Calculated properties

- ZrTi<sub>3</sub>N<sub>4</sub> in Cmmm, no. 65: PBEsol with the coupling to phonons linear specific heat coefficient 12.99 mJ/(mol K²)